{"formula": "ordered KIn0.5Al0.5Se2", "sg": "I-4", "xc": "r2SCAN+rVV10", "energy above hull [meV/atom]": 50, "cohesive energy [eV/atom]": 3.56, "density [g/cm³]": 3.74}